DFT results

With r2SCAN+rVV10 with HSE06 band edges, we obtain for Sb on the Te site (SbTe) in 2H-WTe2 a number of unpaired electrons in the 0 charge state of 1 and a number of unpaired electrons in the -1 charge state of 0.00. With r2SCAN with HSE06 band edges, we obtain for Si on the Al site (SiAl) in Al3GaO6 (#148) (6c lattice site at (0, 0, 0.32) in reduced coordinates) a number of unpaired electrons in the +1 charge state of 0.00, a number of unpaired electrons in the 0 charge state of 1 and a number of unpaired electrons in the -1 charge state of 0.00. Calculations on a vacancy on the O sublattice (VO) in X1-Y2SiO5 (Wyckoff 4e, x = 0.29, y = 0.07, z = 0.34) with r2SCAN with HSE06 band edges yield a number of unpaired electrons in the +2 charge state of 0.00, a number of unpaired electrons in the 0 charge state of 0.00, a number of unpaired electrons in the -1 charge state of 1 and a number of unpaired electrons in the -2 charge state of 0.00. Calculations on Nb on Zr's site in RbZr2(PO4)3 (R-3c) with r2SCAN with HSE06 band edges yield a number of unpaired electrons in the +1 charge state of 0.00, a number of unpaired electrons in the 0 charge state of 1, a number of unpaired electrons in the -1 charge state of 2 and a number of unpaired electrons in the -2 charge state of 3. With r2SCAN+rVV10 with HSE06 band edges, we obtain for Ba on Th's site in BaThBr6 (Pmma) (remark: further charges may be stable) a number of unpaired electrons in the -1 charge state of 1 and a number of unpaired electrons in the -2 charge state of 0.00. Calculations on a P interstitial (P_i) in Al2AsP (#115) with r2SCAN with HSE06 band edges yield a number of unpaired electrons in the +1 charge state of 0.00, a number of unpaired electrons in the 0 charge state of 1 and a number of unpaired electrons in the -1 charge state of 0.00. With r2SCAN+rVV10 with HSE06 band edges, we obtain for Sr vacancy in Sr3Te2S (I4/mmm) (site 2a at 0 0 0) a number of unpaired electrons in the -1 charge state of 1 and a number of unpaired electrons in the -2 charge state of 0.00. Calculations on Cl on the O site (ClO) in ZrMg6O8 (#225) (Wyckoff 24e, x = 0.24, y = 0, z = 0) with r2SCAN with HSE06 band edges (remark: further charges may be stable; The perfect crystal gains by a distortion that a defect or a carrier set off in another calculation, so it is probably unstable at 0 K, and these numbers are for the undistorted form) yield a number of unpaired electrons in the +1 charge state of 0.00 and a number of unpaired electrons in the 0 charge state of 1.